Simulation summary

monoclinic C6H4CdN4S2 (space group P2_1/m, monoclinic); r2SCAN+rVV10 shifted to the HSE06 gap; direct absorption edge (α = 1 μm⁻¹) 3.74 eV; calculated offset of the absorption onset above the band gap 0.13 eV; coefficient of direct absorption for 589 nm light 0.00 per μm; theoretical maximum power conversion efficiency of a 0.5 μm thick solar cell from direct absorption 0.5 %
tetragonal BMg3N3 (space group P4/mmm, tetragonal); DFT-r2SCAN; Bader partial charge averaged over Mg sites 1.71 e; Bader partial charge averaged over B sites 2.14 e; Bader partial charge averaged over N sites -2.42 e